DFT results

At the r²SCAN level, orthorhombic sodium metatantalate [Pnma] shows a vibrational Helmholtz energy A_vib at 50 K of 60 meV per atom, a vibrational Helmholtz energy A_vib at 100 K of 59 meV per atom, a vibrational Helmholtz energy A_vib at 200 K of 48 meV per atom, a vibrational Helmholtz energy A_vib at 298 K of 29 meV per atom, a vibrational Helmholtz energy A_vib at 600 K of -66 meV per atom and a vibrational Helmholtz energy A_vib at 1000 K of -248 meV per atom.